Computed values

Crystal  Symmetry  Case  Method  Remark  Magnetic moment [μB/atom]
tetragonal Zn2Fe7O12  I41/amd  -  r2SCAN+U  -  1.24
Ni5P6TeO24  R3  -  r2SCAN+U  -  0.00
rhombohedral Zr3Cr2Mn7  R-3m  -  r2SCAN meta-GGA  -  0.56
CuGeSiAsTe  P21/c  -  r2SCAN meta-GGA  -  0.00
tetragonal La2Mn2O3Te2  I4/mmm  in the unit cell of La2Mn2O3Se2  r2SCAN meta-GGA  -  0.00
La3Si2  P4/mbm  -  DFT (PBEsol)  -  0.00
orthorhombic Sc2Sn  Cmcm  -  r2SCAN meta-GGA  -  0.08
cubic Re2Co21B6  Fm-3m  -  r2SCAN meta-GGA  -  0.82
orthorhombic FeCuSi  Cmcm  at 16 gigapascals  HSE06 hybrid DFT  -  0.00
orthorhombic Ni2AlGe3  C2221  -  DFT (PBEsol)  -  0.00
monoclinic BaV3O8  P21/m  -  r2SCAN meta-GGA  -  0.00
Ba2GaSn  P21/m  -  r2SCAN meta-GGA  -  0.00
hexagonal Ta3Re2CoSi3  P-62m  -  r2SCAN meta-GGA  the magnetic order is undecided  0.00
monoclinic Rb2CdSnS4  C2/c  -  r2SCAN meta-GGA  -  0.00
Ta2FeIr2CoAl2  P-4m2  -  DFT (PBEsol)  -  0.37
orthorhombic SrYSi2  Amm2  -  r2SCAN meta-GGA  -  0.00
orthorhombic CeHf2O6  Pbcn  -  PBE0  -  0.00
cubic Fe31Cu  Fm-3m  -  r2SCAN meta-GGA  -  2.57
rhombohedral Ca3LaSb3  R-3  -  r2SCAN+rVV10  -  0.00
hexagonal CsNiI3  P63/mmc  -  r2SCAN+U+rVV10  -  0.00
SrHgHf2O6  Cmcm  -  r2SCAN meta-GGA  -  0.00
rhombohedral Na2Mn(CO3)2  R-3  -  r2SCAN+U  -  0.00
rhombohedral FeNiTi2O6  R3  -  r2SCAN meta-GGA  -  0.60
tetragonal TaNbMn2Ni4  P4/mmm  under uniaxial strain of -1% in the [001] direction  r2SCAN meta-GGA  -  0.71
Cu2Ta4O11  P21/c  -  r2SCAN meta-GGA  -  0.00
Ba4S3  R-3m  -  r2SCAN+rVV10  -  0.05
monoclinic Hf2Nb2C3  C2/m  -  DFT (PBEsol)  -  0.00
monoclinic CuP2CrSe6  C2  -  r2SCAN+rVV10  -  0.30
cubic Cr3Ga  Pm-3n  -  r2SCAN meta-GGA  -  0.00
tetragonal MgHf2Co3  P4/mmm  -  r2SCAN meta-GGA  -  0.00
Pt4AsTe2  R3m  -  r2SCAN+D4  -  0.00
orthorhombic ZrCoP  Pnma  -  r2SCAN meta-GGA  -  0.00